DFT results

Crystal, Space group, System, Functional, Remark, Result, experiment
TbAgPb, P6₃mc, -, r2SCAN, -, formation enthalpy -0.54 eV/atom, -
Cs2AgAmCl6, Fm-3m, -, r2SCAN+rVV10 shifted to the HSE06 gap, -, long-wavelength refractive index 1.77; electronic part of the relative permittivity (ε_el) 3.13; refractive index at 589 nm 1.83; direct optical absorption onset E_onset at 1 μm⁻¹ 2.51 eV; computed E_onset − E_g 0.06 eV; direct optical absorption onset E_onset at 10 μm⁻¹ 3.42 eV, -
Mg₂ZnTeO₆, R3, holes, r2SCAN with spin–orbit coupling, -, Seebeck coefficient S at T = 300 K and doping concentration 1e+18 cm⁻³ 728 μV/K; Seebeck coefficient S at T = 300 K and doping concentration 1e+19 cm⁻³ 530 μV/K; Seebeck coefficient S at T = 300 K and doping concentration 1e+20 cm⁻³ 337 μV/K; Seebeck coefficient S at T = 300 K and doping concentration 1e+21 cm⁻³ 172 μV/K, -
Na₁₇CaMg₁₈RhBi₁₇, P4mm, (001) surface plane, RPBE, relaxed again to a volume 8% larger than its try's, C adsorption energy (RPBE) 2.86 eV, -
purple plague (AuAl₂), Fm3̄m, -, HSE06, -, density of states within about 0.4 eV of the Fermi energy 0.259 states/eV per atom, -
Fe₂Co₃Si, Cmmm, -, r2SCAN, -, μ_Fe 3.11 Bohr magnetons, -
V₂NiGa, P4/mmm, -, r2SCAN, -, EFG V_zz (V) -0.62 ×10²¹ V/m²; EFG asymmetry parameter η at the V site 0.89; size of the V NMR quadrupolar coupling C_Q 0.781 MHz; highest ν_NQR(V) 0.153 MHz; EFG V_zz (Ni) -3.46 ×10²¹ V/m²; EFG asymmetry parameter η at the Ni site 0.00, -
PuTl₃, Pm3̄m, (111) in-plane biaxial strain of +1.5%, PBEsol, -, computed energy gap 0.00 eV, -
In₂SiS, R3̄m, -, r2SCAN, -, lowest Γ-point phonon frequency excluding acoustic modes (imaginary reported as negative) 76.66 1/cm, -
2H-MoS₂, -, "In-on-Mo substitution, under the most favorable growth conditions for the defect", r2SCAN+rVV10 with HSE06 band edges, further charges may be stable, E_form at the VBM (q = +1) 4.41 eV; E_form at the VBM (q = 0) 4.20 eV; E_form at the VBM (q = -1) 4.63 eV, -
beta-Si₃N₄, -, -, r2SCAN, -, bulk/shear modulus ratio 1.94; longitudinal sound velocity 11.6 km s⁻¹; shear wave velocity 6.41 km s⁻¹; Debye-averaged speed of sound 7.14 km s⁻¹; Θ_D 973 K; minimum lattice contribution to the thermal conductivity 2.8 W/m-K, "longitudinal speed of sound = 10.6 km/s (β, ceramic, sintered, acicular grains in fine-grained matrix); Si3N4 (phase not stated): transverse speed of sound = 6.25 km/s (ceramic), Debye temperature = 1150 K"
CaAgAu2Zn2, P-3m1, -, r2SCAN, -, elastic tensor component C11 147 GPa; elastic tensor component C12 82.9 GPa; elastic tensor component C13 49.5 GPa; elastic tensor component C33 70.7 GPa; elastic tensor component C44 28.3 GPa; elastic tensor component C14 2.7 GPa, -
BaGe2Br6, C2/m, -, rVV10, -, lowest Γ-point phonon frequency excluding acoustic modes (imaginary reported as negative) -40.38 1/cm, -
ScCo₂Zn, Cmcm, -, r2SCAN, -, atomic volume 13.8 Å³/atom, -
YZrCu, Cmcm, -, r2SCAN, -, real part of the dielectric function at 633 nm -1.3; imaginary part of the dielectric constant at a wavelength of 633 nm 20, -
V7P4, C2/m, -, r2SCAN, -, DOS at the Fermi level 0.72 per eV per atom, -
Sr₂Mg₁₂Ga₇, P3̄, -, r2SCAN, -, formation enthalpy -0.23 eV/atom, -
rock salt MgO, -, Ga–Li defect pair (Ga_Mg–Li_Mg), HSE06, shallow levels aren't counted, most positive stable charge state 1 e; most negative stable charge state -2 e, -
HfZrIr₄Zn₂, P4/mmm, -, r2SCAN, -, absorption cross section per unit volume of a small sphere in water from 400 to 700 nm 13 μm²/μm³; absorption cross section per unit volume of a small sphere in water from 700 to 1350 nm 3.2 μm²/μm³, -
ceria (CeO₂), Fm3̄m, -, PBEsol, -, lowest Γ-point phonon frequency excluding acoustic modes (imaginary reported as negative) 279.8 1/cm; one-third of the trace of the high-frequency dielectric tensor 7.821; static refractive index n(0) averaged over directions 2.797; optical birefringence (extraordinary minus ordinary) 0.000, "electronic permittivity = 5.31 (fluorite), refractive index = 2.42 (at 589 nm)"
Ti₅O, C2/c, -, r2SCAN, -, mass density 4.75 g/cc; formation energy with respect to competing phases 12 meV atom⁻¹; E_coh 5.38 eV/atom; DOS at E_F 0.63 per eV per atom, -
CaLaYAg, P4mm, -, r2SCAN, -, DOS at the Fermi level 0.86 per eV per atom, -
MoF₄, P1, -, r2SCAN+U+rVV10, -, bulk/shear modulus ratio 2.18; longitudinal sound velocity 3.94 km s⁻¹; shear wave velocity 2.11 km s⁻¹; Debye-averaged speed of sound 2.35 km s⁻¹; Θ_D 303 K; minimum lattice contribution to the thermal conductivity 0.85 W/m-K, -
AgAuS, P2₁/m, -, r2SCAN+rVV10, -, elastic tensor component C11 43.8 GPa; elastic tensor component C12 27.7 GPa; elastic tensor component C13 31.0 GPa; elastic tensor component C22 78.7 GPa; elastic tensor component C23 42.2 GPa; elastic tensor component C33 83.6 GPa, -
Cs₂K₄I₅Br, Amm2, strained +3.6% in shear between [001] and [010], r2SCAN, -, conduction-band effective mass 0.37 m_0, -
ZrS2, P63mc, on the lattice of VS2, TM, -, computed energy gap 0.00 eV, "unstrained ZrS2 (1T, P-3m1): band gap = 1.68 eV"
sapphire (Al₂O₃), -, Y–vacancy defect pair (Y_Al–V_O), HSE06, a lower state of Y_Al–v_O(+3) may be missing, binding energy E_b for (Y_Al–V_O)[3+] from Y_Al[+] + V_O[2+] (positive if bound) 0.79 eV, -
BaSrMgBi₂, Cmc2₁, -, r2SCAN and r2SCAN+rVV10, -, n (E ∥ a) 3.227; refractive index n_b (E ∥ b) 3.195; n (E ∥ c) 3.180, -
Gd₃BiO₇, P1̄, "(102) surface plane, terminated by 3 O, with 3 O and O beneath", r2SCAN, -, sphere-integrated magnetisation of the outermost gadolinium atoms 6.83 Bohr magnetons, -
CoAg, R3̄m, FM spin arrangement, mBEEF, -, density of states within about 0.4 eV of the Fermi energy 0.613 states/eV per atom; spin polarization around the Fermi energy -58.80 %; maximum site-projected spin moment 1.978 Bohr magnetons, -
WC(101̄0)/In₂O₃(110) junction, -, -, r2SCAN+rVV10, this method failed a lab check: work of separation, work of separation W_sep 1.82 J/m2, -
Ag₂NiCr₂S₆, C2/m, -, r2SCAN, -, effective electron mass at 9° to the c direction 0.98 m_0; conduction-band effective mass 9° off the bc-plane normal 1.4 m_0; m_e* along b 3.5 m_0, -